Computed values

- WMn₂Pt in P4/mmm, uniaxial [110] strain of +1.6%, laterally clamped: PET-OMat-S (machine-learned potential) lowest optical phonon at the zone centre (negative if imaginary) 100.5 cm⁻¹
- KCuZrF7 in Cmcm: r²SCAN+U electrons per atom (filled shells, K 3p) 6.0, band centre from the valence band top (filled shells, K 3p) -10.10 eV, electrons per atom (filled shells, Cu 3d) 9.1, band centre from the valence band top (filled shells, Cu 3d) -2.42 eV, electrons per atom (filled shells, Zr 4d) 1.5, band centre from the valence band top (filled shells, Zr 4d) -3.82 eV
- Ag₃SbSe₂S₂ in C2: r²SCAN+rVV10 vibrational free energy (50 K) 24 meV/atom, vibrational free energy (100 K) 16 meV/atom, vibrational free energy (200 K) -12 meV/atom, vibrational free energy (298 K) -51 meV/atom, vibrational free energy (600 K) -213 meV/atom, vibrational free energy (1000 K) -489 meV/atom
- iodine monochloride (ICl) in P2₁/c: BEEF-vdW (remark: doubtful: it relaxed to a cell whose proportions differ from the given one's by over 8%) formation energy -0.38 eV per atom; vs measured: formation enthalpy = -8.44 kcal/mol, or -0.183 eV/atom (α, 298 K)
- C₁₁H₁₀BF₂IN₂ in P-1: r²SCAN+rVV10 hole mass (at 13° from the normal to the ab plane) 3.5 m_e, hole mass (at 19° from the normal to the bc plane) 17 m_e, hole mass (at 3° from b) 28 m_e
- CaMnCmTiO₆ in Pc: r²SCAN+U mean Bader basin volume (Ca) 11.4 Å³, mean Bader basin volume (Mn) 7.6 Å³, mean Bader basin volume (Cm) 16.1 Å³, mean Bader basin volume (Ti) 6.7 Å³, mean Bader basin volume (O) 12.2 Å³
- ordered Cd₀.₂Mg₀.₈S₀.₄Te₀.₆ in Cm: r²SCAN+rVV10 (remark: doubtful) hole mass (harmonic mean over directions) 0.656 m_e
- Ni₂MnGeO₆ in R3: r²SCAN+U mean on site force constant (Ni) 236 N/m, mean on site force constant (Mn) 411 N/m, mean on site force constant (Ge) 358 N/m, mean on site force constant (O) 238 N/m